Calculated properties

| crystal | space group | system | method | result |
|---|---|---|---|---|
| ScV4Ru5 | P4/mmm, tetragonal | (101) slab, thickness t = 11.8 Å | GAM | calculated bandgap energy 0.00 eV |
| C14 Laves phase TiCr2 | - | (0001) slab, outermost layer 3 Cr, subsurface Ti | DFT (r2SCAN) | E_vac − EF 4.86 eV |